First-principles data

compound	space group	system	functional	σ_abs at the first N K-edge XAS peak (FCH) [Mb]
Cr4Ga3N3V2	Cmcm	element: N, hole: whole	r²SCAN, with a whole hole	2.096